Simulation summary

Sr2SbCl (I4_1/amd) by r²SCAN+rVV10 -> V/N 34.0 A^3/atom
Na2CdZnF6 (Fm-3m) by r²SCAN -> V/N 14.5 A^3/atom
TlFeTe2 (C2/c) by r²SCAN+rVV10 -> V/N 31.8 A^3/atom
CsSnSbI6 (P312) by r²SCAN+rVV10 -> V/N 49.3 A^3/atom
Ti3Nb2Pd (P4/mmm) by r²SCAN -> V/N 16.8 A^3/atom
Si6Sn2CGe3 (Fmm2) by GFN1-xTB (tight binding) -> V/N 22.4 A^3/atom
Au5Pt (P-62m) by r²SCAN+SOC -> V/N 17.0 A^3/atom
Ni2CuZn (P4/mmm) by r²SCAN -> V/N 11.2 A^3/atom
CoPt2Cu (R3m) by GGA-PBEsol -> V/N 13.3 A^3/atom
Nb2TlC (R-3m) by r²SCAN -> V/N 16.6 A^3/atom
WBi3 (P2/m) by r²SCAN+rVV10 -> V/N 29.6 A^3/atom
zinc titanium nitride (P3m1) by HSE -> V/N 10.5 A^3/atom
Ca2Pt4ZnSn3 (P-4m2) by r²SCAN -> V/N 21.3 A^3/atom
SrAg2SiF8 (P2/m) by r²SCAN -> V/N 14.2 A^3/atom
Pd6Ag5Te (Immm) by r²SCAN -> V/N 16.5 A^3/atom
IrCoSi2 (Pmn2_1) by PET-OMat-S (machine-learned potential) -> V/N 13.2 A^3/atom